Crystal; Space group; Theory; Conventional cell volume [Å³]; Number of atoms in the cell
TiNa4O4; P-1, #2; DFT (r2SCAN); 250.4; 18